Task: estimate the DFT-r2SCAN result for a statistically disordered mixed crystal of Cr$_{1.25}$V$_{3.75}$Si$_{3}$ in I4/mcm, #140.
Answer: volume 12.7 Å³/atom

Q: What does r2SCAN with spin–orbit coupling give for electrons in MgZnSe2 in Cm?
A: The Seebeck coefficient at 900 K (doping 1e+18 per cm³) is -419 μV/K, the Seebeck coefficient at 900 K (doping 1e+19 per cm³) is -228 μV/K and the Seebeck coefficient at 900 K (doping 1e+20 per cm³) is -82 μV/K.

Q: What does r2SCAN+U+rVV10 give for KWCl6 in C2/c?
A: The electron effective mass is 2.90 m_e.

Q: What does r2SCAN+rVV10 give for Ba2CeCu2Se5 in C2/m, no. 12?
A: The electron density of states mass is 23 m_e, the effective density of conduction states at 300 K is 2.7e+21 per cm³, the distance to the next conduction band is 0.00 eV, the hole mass is 1.4 m_e, the hole density of states mass is 2.2 m_e and the effective density of valence states at 300 K is 8e+19 per cm³.

Q: What does DFT-r2SCAN give for NiPdSi in P$\bar{6}$2m, #189 (remark: metallic, and in good metals electrons carry most of the heat)?
A: The electronic thermal conductivity by Wiedemann Franz at 300 K is 40 W/(m K), the bulk over shear modulus is 2.91, the longitudinal sound speed is 5.90 km/s, the transverse sound speed is 2.87 km/s, the mean sound speed is 3.22 km/s, the Debye temperature is 414 K and the minimum lattice thermal conductivity is 1.2 W/(m K).

Task: estimate the r2SCAN+rVV10 and r2SCAN result for BaCaAs$_{2}$ in P$\bar{6}$m2, #187 (remark: signs depend on the cell's orientation).
Answer: piezoelectric strain coefficient (d22) -1.4 pC/N

Q: What does HISS give for the (10$\bar{1}$0) facet of Nb$_{2}$FeGa$_{3}$ in P6$_{3}$/mmc, #194 (slab thickness = 4.4 Å)?
A: The density of states within about 0.2 eV of the Fermi level is 0.356 states/eV per atom, the spin polarisation near the Fermi level is 38.96 % and the largest spin moment on one atom is 2.760 μB.

Q: What does DFT-r2SCAN give for Zn2Ni12CuAg in Cmmm?
A: The magnetic moment is 0.40 μB/atom.

Task: estimate the r2SCAN+rVV10 result for Ba$_{2}$ZnPN in P2$_{1}$/m, #11.
Answer: bulk over shear modulus 1.95, longitudinal sound speed 4.04 km/s, transverse sound speed 2.23 km/s, mean sound speed 2.49 km/s, Debye temperature 254 K and minimum lattice thermal conductivity 0.56 W/(m K)

Task: estimate the DFT-r2SCAN result for AgGaSn$_{2}$ in P4/mmm, #123.
Answer: field gradient Vzz (Ag) -0.56 ×10²¹ V/m², field gradient's asymmetry (Ag) 0.00, field gradient Vzz (Ga) -0.96 ×10²¹ V/m², field gradient's asymmetry (Ga) 0.00, quadrupole coupling size (Ga) 3.96 MHz and highest NQR line (Ga) 1.98 MHz

Task: estimate the r2SCAN with HSE06 band edges result for V on W's site in Ba3W2O9 in R-3c (remark: further charges may be stable).
Answer: transition level below conduction band (+1/0) 4.12 eV, transition level above valence band (0/-1) 1.24 eV, transition level below conduction band (0/-1) 3.77 eV and transition level above valence band (-1/-2) 4.43 eV

Q: What does MACE-MPA-0 (machine-learned potential) give for WPd6Ga in P4/mmm?
A: The formation energy is -0.28 eV/atom.